* T2-MgAl₂C₂: HSE06 calculated direct band gap 3.84 eV, calculated band gap including spin-orbit coupling 2.49 eV
* Zn4TeSe3 (space group R3m): HSE06 calculated direct band gap 1.42 eV, calculated band gap including spin-orbit coupling 1.12 eV, ρ 5.29 g/cm³, energy above the convex hull of competing phases 22 meV/atom
* weissbergite (TlSbS₂): r²SCAN0 calculated direct band gap 2.99 eV [experimental value: smallest direct gap 1.69 eV (300 K, reflectivity)]
* ordered Na₁.₅Li₀.₅PuSe₃ (space group #12): HSE06 calculated direct band gap 1.39 eV
* C₅H₇ClN₂NiO₄ (space group #33): HSE06 calculated direct band gap 3.41 eV
* YBS₃O₁₂ (space group #15): HSE06 calculated direct band gap 7.57 eV, calculated band gap including spin-orbit coupling 7.57 eV
* K₂NpBr₆ (space group #162): HSE06 calculated direct band gap 3.12 eV
* Gd2TiO5 (space group Pnma): r²SCAN calculated direct band gap 3.91 eV